Computed values

CO5Zr6 (P4/mmm) was studied in HISS, where its DOS near EF (about ±0.4 eV) equals 0.253 states/eV per atom.
An In-on-Li antisite in As2InK2Li (Cmce) was studied in r2SCAN+rVV10 with HSE06 band edges (remark: further charges may be stable), where its ZPL (h⁺ capture at q = +1) equals 1.14 eV, its Franck–Condon relaxation energy on hole trapping by the +1 charge state equals 0.27 eV, its avg. phonon energy (h⁺ capture at q = +1) equals 20 meV, its lower limit of the Huang-Rhys parameter for hole capture at q = +1 equals 13.5, its classical nonradiative hole-trapping barrier (defect charge +1 before capture) equals 0.71 eV and its Eem (radiative h⁺ capture, initial charge +1) equals 0.87 eV.
Within MACE-MPA-0+D3(BJ) (machine-learned potential), ordered SnS1.5Se0.5 (P-3m1) is found to have a formation energy from the elements of -0.5 eV atom⁻¹.
Within HSE06, PtSnTe (P213) is found to have a calculated smallest direct gap of 0.52 eV.
C6H18Cl2N2O2 (P-1) was studied in r2SCAN+rVV10, where its per-atom electron population of the occupied N(2p) states equals 3.6, its centre of gravity of the occupied N 2p states with respect to the top of the valence band equals -7.00 eV, its per-atom electron population of the occupied Cl(3p) states equals 5.7 and its centre of gravity of the occupied Cl 3p states with respect to the top of the valence band equals -0.53 eV.
F4HgRb (C2/c) was studied in r2SCAN, where its b-axis hole mass mh,b equals 11 m_0 and its c-axis hole effective mass equals 11 m_0.
Within r2SCAN, Te4Ti (P4/mcc) is found to have a DOS near EF (about ±0.2 eV) of 0.269 states/eV per atom, a modulus of rigidity (Hill average) of 22.24 GPa, an isotropic Young's modulus in the Voigt–Reuss–Hill (VRH) scheme of 53.52 GPa, a C11 of 77.60 GPa, a C12 of 17.31 GPa and a C13 of 4.03 GPa.
ordered AuIn0.5Ga0.5O3 (C2/c) was studied in r2SCAN, where its rigidity modulus equals 60.3 GPa, its modulus of elasticity in tension equals 161 GPa, its Poisson's coefficient ν equals 0.33, its volumetric mass density equals 9.40 g/cm3, its modulus of hydrostatic compression equals 144 GPa and its elastic anisotropy index Aᵁ equals 3.6.
Within r2SCAN, GaSnV4 (P4/mmm) is found to have a DOS at the Fermi level of 0.81 per eV per atom.
Within HSE06 + spin-orbit coupling, S2Sb2Se (C2/m) is found to have an undoped electrical conductivity over relaxation time at 900 K of 0.0021 ×10¹⁸ per Ω m s.
Within r2SCAN, Y2Au6In (P-3m1) is found to have a maximum ρλ over the transport axes of 19.0 ×10⁻¹⁶ Ω m².
Within HSE06, Ir5TaW4(110) (P4/mmm) (7.8 Å thin film) is found to have an electron work function of 4.8 eV.
GeSc5Te4 (I4/m) was studied in r2SCAN, where its mean force-constant self-term for Sc equals 82 N/m, its mean force-constant self-term for Ge equals 141 N/m and its mean force-constant self-term for Te equals 104 N/m.
thallous chlorate (R3m) was studied in r2SCAN, where its mean force-constant self-term for Tl equals 24 N/m, its mean force-constant self-term for Cl equals 762 N/m and its mean force-constant self-term for O equals 252 N/m.
CsRbH2 (R3m) was studied in PBEsol+D4 (remark: without LO-TO splitting), where its maximum zone-center phonon frequency (no LO-TO splitting) equals 754 cm⁻¹.
As2B5InP4 (P3m1) was studied in HSE06, where its DOS near EF (about ±0.4 eV) equals 0.110 states/eV per atom.